Q: What does r2SCAN meta-GGA give for stannite Cu₂CdGeS₄?
A: The principal component of the electric field gradient at the germanium site is -0.72 ×10²¹ V/m², the EFG asymmetry (Ge) is 0.00, the modulus of the germanium nuclear quadrupole coupling e²Qq/h is 3.42 MHz, the Ge NQR frequency ν_NQR (highest line) is 0.570 MHz, the principal component of the electric field gradient at the sulfur site is 12.0 ×10²¹ V/m² and the EFG asymmetry (S) is 0.19.

Task: estimate the r2SCAN meta-GGA result for Y₂CuZn [P4/mmm].
Answer: principal component of the electric field gradient at the zinc site -0.73 ×10²¹ V/m², EFG asymmetry (Zn) 0.00, modulus of the zinc nuclear quadrupole coupling e²Qq/h 2.15 MHz and Zn NQR frequency ν_NQR (highest line) 0.645 MHz

Task: estimate the r2SCAN+rVV10 result for HgBeTe₂ [P4̄m2].
Answer: principal component of the electric field gradient at the beryllium site 0.133 ×10²¹ V/m², EFG asymmetry (Be) 0.00, modulus of the beryllium nuclear quadrupole coupling e²Qq/h 0.170 MHz, Be NQR frequency ν_NQR (highest line) 0.085 MHz and principal component of the electric field gradient at the tellurium site 4.87 ×10²¹ V/m²

Task: estimate the r2SCAN+rVV10 result for CsGdZnTe₃ [Cmcm].
Answer: principal component of the electric field gradient at the cesium site 3.23 ×10²¹ V/m², EFG asymmetry (Cs) 0.46, modulus of the cesium nuclear quadrupole coupling e²Qq/h 0.268 MHz, Cs NQR frequency ν_NQR (highest line) 0.056 MHz, principal component of the electric field gradient at the gadolinium site 5.21 ×10²¹ V/m² and EFG asymmetry (Gd) 0.22

Task: estimate the r2SCAN meta-GGA result for Y₃Ir₂Si [Pnma].
Answer: principal component of the electric field gradient at the silicon site 2.73 ×10²¹ V/m²

Task: estimate the r2SCAN+rVV10 result for C₄H₄Li₂O₆ [P2₁/c].
Answer: principal component of the electric field gradient at the lithium site 0.061 ×10²¹ V/m², EFG asymmetry (Li) 0.67, modulus of the lithium nuclear quadrupole coupling e²Qq/h 0.059 MHz and Li NQR frequency ν_NQR (highest line) 0.032 MHz

Q: What does r2SCAN meta-GGA give for ZrMnAs [Pnma]?
A: The principal component of the electric field gradient at the zirconium site is -1.97 ×10²¹ V/m², the EFG asymmetry (Zr) is 0.14, the modulus of the zirconium nuclear quadrupole coupling e²Qq/h is 8.39 MHz, the Zr NQR frequency ν_NQR (highest line) is 2.51 MHz, the principal component of the electric field gradient at the manganese site is 1.88 ×10²¹ V/m² and the EFG asymmetry (Mn) is 0.52.

Q: What does r2SCAN meta-GGA give for CaFe₆As₄ [P6̄m2]?
A: The principal component of the electric field gradient at the calcium site is -1.75 ×10²¹ V/m², the EFG asymmetry (Ca) is 0.07, the modulus of the calcium nuclear quadrupole coupling e²Qq/h is 1.73 MHz and the Ca NQR frequency ν_NQR (highest line) is 0.370 MHz.

Task: estimate the r2SCAN meta-GGA result for La₆Rh₃Pd [P2₁/m].
Answer: principal component of the electric field gradient at the palladium site -5.08 ×10²¹ V/m², EFG asymmetry (Pd) 0.17, modulus of the palladium nuclear quadrupole coupling e²Qq/h 81.1 MHz and Pd NQR frequency ν_NQR (highest line) 24.2 MHz

Q: What does r2SCAN+rVV10 give for MgSnSb [P2₁/m]?
A: The principal component of the electric field gradient at the antimony site is 15.8 ×10²¹ V/m², the EFG asymmetry (Sb) is 0.61, the modulus of the antimony nuclear quadrupole coupling e²Qq/h is 207 MHz and the Sb NQR frequency ν_NQR (highest line) is 58.4 MHz.

Task: estimate the r2SCAN meta-GGA result for Lu₃RuO₇ [Amm2].
Answer: principal component of the electric field gradient at the ruthenium site 6.00 ×10²¹ V/m², EFG asymmetry (Ru) 0.27, modulus of the ruthenium nuclear quadrupole coupling e²Qq/h 66.7 MHz and Ru NQR frequency ν_NQR (highest line) 19.7 MHz

Q: What does r2SCAN meta-GGA give for CaLaPd₈B₂ [P6/mmm]?
A: The principal component of the electric field gradient at the calcium site is 2.75 ×10²¹ V/m², the EFG asymmetry (Ca) is 0.00, the modulus of the calcium nuclear quadrupole coupling e²Qq/h is 2.71 MHz, the Ca NQR frequency ν_NQR (highest line) is 0.581 MHz, the principal component of the electric field gradient at the lanthanum site is 11.7 ×10²¹ V/m² and the EFG asymmetry (La) is 0.00.

Task: estimate the r2SCAN meta-GGA result for La₂Au₂Zn₃ [C2/m].
Answer: principal component of the electric field gradient at the lanthanum site 7.11 ×10²¹ V/m², EFG asymmetry (La) 0.06, modulus of the lanthanum nuclear quadrupole coupling e²Qq/h 35.4 MHz and La NQR frequency ν_NQR (highest line) 7.59 MHz

Task: estimate the r2SCAN meta-GGA result for BaNd₂MnS₅ [I4/mcm].
Answer: principal component of the electric field gradient at the barium site -3.58 ×10²¹ V/m², EFG asymmetry (Ba) 0.00, modulus of the barium nuclear quadrupole coupling e²Qq/h 20.4 MHz, Ba NQR frequency ν_NQR (highest line) 10.2 MHz, principal component of the electric field gradient at the manganese site -3.68 ×10²¹ V/m² and EFG asymmetry (Mn) 0.00

Q: What does r2SCAN+rVV10 give for C₁₆H₁₂ClFO₂S [P1̄]?
A: The principal component of the electric field gradient at the sulfur site is -19.5 ×10²¹ V/m², the EFG asymmetry (S) is 0.20, the modulus of the sulfur nuclear quadrupole coupling e²Qq/h is 32.8 MHz, the S NQR frequency ν_NQR (highest line) is 16.5 MHz, the principal component of the electric field gradient at the chlorine site is 34.7 ×10²¹ V/m² and the EFG asymmetry (Cl) is 0.08.

Task: estimate the r2SCAN+rVV10 result for Hg2As3Cl [C2/c].
Answer: principal component of the electric field gradient at the chlorine site -2.28 ×10²¹ V/m², EFG asymmetry (Cl) 0.24, modulus of the chlorine nuclear quadrupole coupling e²Qq/h 4.51 MHz and Cl NQR frequency ν_NQR (highest line) 2.27 MHz